First-principles data

We ran r2SCAN+rVV10 on ordered InAs0.875P0.125 (F-43m) (remark: may be too low, without LO-TO splitting) and found that its upper limit of the phonon spectrum is 311 cm⁻¹.
When Ba on the Rb site in Cu1 O2 Rb1 (C2/c) (1 of 8 replaced) is calculated with r2SCAN (remark: doubtful), the substitutional energy is -2.59 eV.
When amorphous Al75Mg19La6 oxide is calculated with r2SCAN+rVV10 (remark: a learned potential made the glass), the 300 K min. thermal conductivity (Cahill-Pohl) is 1.3 W/m-K, the high-temperature minimum thermal conductivity (Cahill model) is 1.7 W/m-K, the longitudinal sound velocity v_l is 7.43 km s⁻¹ and the transverse elastic wave velocity is 4.04 km s⁻¹.
When a Ti-site vacancy in O8 Sr6 Ti1 (Fm-3m) is calculated with r2SCAN with HSE06 band edges, the emission FWHM at 300 K for electron capture in charge state -3 is 0.52 eV.
We ran r2SCAN+U on Mn7 O12 Y1 (Im-3) and found that its total magnetic moment per atom is 1.40 μB/atom.
We ran r2SCAN+U on triphylite (LiFePO4) and found that its mass density is 3.60 g cm⁻³ and its decomposition energy (negative if stable) is -14 meV atom⁻¹. When it is measured, the density is 3.62 g/cm³ (triphylite, olivine type, orthorhombic).
When SrZn5 (P6/mmm) (on the lattice of SrPt5) is calculated with HSE06, the calculated bandgap is 0.00 eV.
When Al8 Mn4 Nd1 (I4/mmm) is calculated with r2SCAN, the nearest-neighbour Mn–Mn distance is 2.56 Å, the minimum Mn–Al interatomic distance is 2.59 Å and the minimum Nd–Al interatomic distance is 3.09 Å.